Calculated properties

YZn3 (Pnma) | r2SCAN | single-crystal elastic constant C11 109 GPa | single-crystal elastic constant C12 60.0 GPa | single-crystal elastic constant C13 62.9 GPa | single-crystal elastic constant C22 150 GPa | single-crystal elastic constant C23 43.3 GPa | single-crystal elastic constant C33 137 GPa